Crystal  Symmetry  System  Functional  Remark  Result  experimental value
triclinic strontium cobalt tungstate (Sr₂CoWO₆)  P-1  -  r²SCAN+U and HSE06  -  static relative permittivity 21.8  Sr(Co0.5W0.5)O3 (alloy, I4/m): static permittivity = 21 (ceramic, microwave frequency)
Cu2GaBS4  I-4  Ga vacancy  HSE06  -  (2−/−) level relative to the valence band maximum 1.05 eV; (2−/−) level's depth below the conduction band minimum 2.03 eV; (3−/2−) level relative to the valence band maximum 1.55 eV; (3−/2−) level's depth below the conduction band minimum 1.53 eV  -
monoclinic BaCrAs₂O₈  C2/m  for T = 600 K  r²SCAN+U  -  median group velocity of heat-carrying phonons along the direction of highest thermal conductivity 2.2 km s⁻¹; κ-weighted median phonon lifetime for transport along the most conductive direction 0.46 ps  -
tetragonal MgCu₂SiTe₄  I-42m  antisite Cu on the Mg sublattice, at the defect's most favorable μ limit  r²SCAN+rVV10 with HSE06 band edges  -  E_form at the VBM (q = 0) 0.52 eV; E_form at the VBM (q = -1) 0.59 eV  -
monoclinic silver gallium sulfide (AgGaS₂)  Cc  -  GGA-PBEsol  doubtful: it relaxed to a cell whose proportions differ from the given one's by over 8%  incompressibility 72 GPa  AgGaS2 (I-42d): bulk modulus = 66.8 GPa
NbPt  R-3m  -  PET-OMAD-S (machine-learned potential)  -  incompressibility 209 GPa  -
trigonal Zn₆MgCa₂  P-3m1  -  r²SCAN  -  incompressibility 52 GPa  -
RhNi4  I4/mmm  -  SevenNet-l3i5 (machine-learned potential)  -  atomic volume 11.7 A^3/atom  -
tetradymite-type Bi₂TeSe₂  -  -  r²SCAN + spin-orbit coupling  The undoped crystal's own electrons and holes change the coefficient by 10 μV/K or more up to 10¹⁹ per cm³ at 300 K, up to 10²⁰ at 600 K and up to 10²⁰ at 900 K, and the second set's often at heavier doping and lower temperature too. Those values, of which some even have their sign reversed, hang on the gap, and on giving electrons and holes the same relaxation time. r2SCAN usually makes a gap too narrow. HSE06 gives these bands a gap of 0.19 eV  thermoelectric power of the undoped crystal at 300 K with density-of-states scattering -158 μV K⁻¹; thermoelectric power of the undoped crystal at 600 K with density-of-states scattering -89 μV K⁻¹; thermoelectric power of the undoped crystal at 900 K with density-of-states scattering -62 μV K⁻¹  -
rhombohedral Ru₃FeSc₂  R-3m  -  r²SCAN  -  optical reflectivity R at 450 nm 62 %; optical reflectivity R at 550 nm 67 %; optical reflectivity R at 633 nm 69 %; optical reflectivity R at 650 nm 69 %  -
InNbO4  P2/c  F on O's site, site 4g at 0.24 0.12 0.6  HSE06  further charges may be stable  full width at half maximum of the emission band at 300 K for hole capture at charge 0 0.69 eV  -
monoclinic Pd₂MgSr₂  C2/m  -  r²SCAN  -  volume-normalised absorption cross-section of a small spherical particle in water over 400–700 nm 31 μm²/μm³; volume-normalised absorption cross-section of a small spherical particle in water over 700–1350 nm 7.2 μm²/μm³  -
tetragonal Al₅Pd₄Ru  P4/mmm  -  r²SCAN  -  ruthenium 4d density of states at the Fermi energy per eV per ruthenium atom 0.29; palladium 4d density of states at the Fermi energy per eV per palladium atom 0.18; aluminum 3p density of states at the Fermi energy per eV per aluminum atom 0.22  -
orthorhombic Ni₃CuO₄  Cmmm  -  GW (G0W0 from r²SCAN)  -  VBM quasiparticle weight Z 0.68; quasiparticle renormalization factor Z at the CBM 0.62  -
monoclinic TaFeTe₂  Cm  -  r²SCAN+rVV10  -  hole effective mass along [010] 0.57 m0; mh* at 6° from [101] 3.6 m0; mh* at 8° from [10−1] 4.6 m0  -
trigonal ZnCoRbH₆  P312  -  HSE06  -  computed min. direct gap 4.01 eV; computed Eg^SOC 3.31 eV  -
monoclinic Ti₂ZrPb₃O₉  Cm  interstitial H  r²SCAN with HSE06 band edges  -  (−/+) level relative to the valence band maximum 2.98 eV; (−/+) level's depth below the conduction band minimum 0.40 eV  -
Cs3K2AuSb2  R-3m  -  r²SCAN  -  atomic volume 41.5 A^3/atom  -
rhombohedral GaSc₃O₆  R-3  hole self-trapping  r²SCAN  -  self-trapping energy 0.46 eV; level position above the VBM 1.56 eV; distortion energy E_dist 1.10 eV; activation energy for hopping 0.11 eV  -
orthorhombic Ac₂BrF₅  Immm  -  r²SCAN  -  Ac-site Vzz 23.6 ×10²¹ V/m²; ηQ(Ac) 0.39; Br-site Vzz -10.9 ×10²¹ V/m²; ηQ(Br) 0.25; unsigned quadrupole coupling constant (QCC) of Br 81.1 MHz; highest ν_NQR(Br) 41.0 MHz  -
Cmc21 ZrGeTe4(010) on P42/mnm SnO2(100)  -  -  r²SCAN+rVV10  -  work of separation W_sep 0.228 J/m²; minimum atom–atom distance between film and substrate 2.92 angstrom; interface dipole (ID) -1.32 eV  -
α-tin selenide  Pnma  for T = 300 K  r²SCAN+rVV10  -  cutoff frequency for 50% of the phonon heat transport in 100 nm grains 45 cm-1; cutoff frequency for 90% of the phonon heat transport in 100 nm grains 139 cm-1  -
InGa2Al3P6  Pmm2  -  GFN1-xTB (tight binding)  -  incompressibility 71 GPa  -
MgZrRuRh  P4mm  -  r²SCAN  -  unscreened free-carrier plasma energy ħω_p 4.99 eV; smallest eigenvalue of the unscreened plasma frequency tensor 4.87 eV; lowest-energy plasmon 12.78 eV; solar-weighted absorptance of an optically thick sample 43 %; visible transmittance T_vis at a film thickness of 10 nm 28 %; width of the hyperbolic region 0.00 eV  -
Zn5TeSe4  I-4m2  V on Zn's site, site 4e at 0 0 0.19  HSE06  -  (0/+) level relative to the valence band maximum 0.87 eV; (0/+) level's depth below the conduction band minimum 1.19 eV  -
rhombohedral ZnNiCaBa  R3m  -  r²SCAN+rVV10  -  maximum ρλ over the transport axes 32.5 ×10⁻¹⁶ Ω m²  -
trigonal Cd₂BaSbP  P3m1  -  r²SCAN+rVV10  -  DOS(EF) (with SOC) 0.006 per eV per atom  -
orthorhombic PtIrNiHf  Pmmm  -  r²SCAN  -  Hf magnetic moment -0.05 μB; Ni magnetic moment 0.55 μB; Ir magnetic moment 0.18 μB; Pt magnetic moment 0.11 μB  -
monoclinic W₃Se₅S  Cm  -  rev-vdW-DF2  -  atomic volume 20.2 A^3/atom  -
orthorhombic Pd₂Mg₄Y₅  Pbam  -  r²SCAN  -  atomic volume 25.2 A^3/atom  -
BaPt2O4  I41/a  -  r²SCAN  -  volume-normalised absorption cross-section of a small spherical particle in water over 400–700 nm 4.6 μm²/μm³; volume-normalised absorption cross-section of a small spherical particle in water over 700–1350 nm 30 μm²/μm³  -
Ba2CuZnGe2  P-6m2  -  PET-OMAD-S (machine-learned potential)  -  incompressibility 45 GPa  -